- orthorhombic Ag(O2)F in C2221, #20: r2SCAN band-gap shift per unit pressure 30.3 meV/GPa, computed band-gap deformation potential dE_g/d ln V -0.68 eV, logarithmic volume derivative of the magnetic moment 1.08, bulk modulus (K) 22.6 GPa
- cubic Nb3Sn(100) deposited on fcc Au(100), fit 4: r²SCAN+rVV10 work of separation 3.60 J m-2, shortest film–substrate distance 2.63 angstrom, work function difference (Nb3Sn minus Au) -1.44 eV
- monoclinic Pd2AgGa6 in C2/m, #12: r2SCAN NN Ga–Ga separation 2.46 angstrom, first-neighbor distance r(Pd–Ga) 2.56 angstrom, first-neighbor distance r(Ag–Ga) 2.63 angstrom
- cubic Li10B14O25Cl2 in F23, #196, p-type carriers: r²SCAN+SOC (remark: The holes are so heavy that they may hop rather than move in bands, which the calculation assumes) Seebeck coefficient S at T = 900 K and doping concentration 1e+18 cm⁻³ 897 uV/K, Seebeck coefficient S at T = 900 K and doping concentration 1e+19 cm⁻³ 698 uV/K, Seebeck coefficient S at T = 900 K and doping concentration 1e+20 cm⁻³ 500 uV/K, Seebeck coefficient S at T = 900 K and doping concentration 1e+21 cm⁻³ 301 uV/K
- SrWMnP2 in I-4m2: r²SCAN+SOC magnetocrystalline anisotropy constant 2.82 MJ/m³, magnetocrystalline anisotropy energy 1.7 meV per magnetic atom, anisotropy field 19 T, magnetic hardness parameter 5.06, upper limit of the energy product 28 kJ/m³, spin magnetization 0.37 T
- SnSeS in Pmn21: r²SCAN+rVV10 DOS effective mass m*_DOS (holes) 1.7 m0, VB effective density of states at 300 K 5.7e+19 per cm³, VB1–VB2 splitting 0.11 eV
- BiMg2VO6 in Pnma: r2SCAN elastic constant C44 41.8 GPa, elastic constant C55 31.2 GPa, elastic constant C66 29.3 GPa
- amorphous Ge-Se-Ga (31 at.% Se and 30 at.% Ga, balance Ge): r²SCAN+rVV10 (remark: a learned potential made the glass; its conductivities tend to be high) k_min(300 K) in the Cahill-Pohl model 0.53 W m-1 K-1, high-temperature k_min from the Cahill model 0.56 W m-1 K-1, longitudinal sound velocity 3.90 km/s, transverse sound velocity 2.25 km/s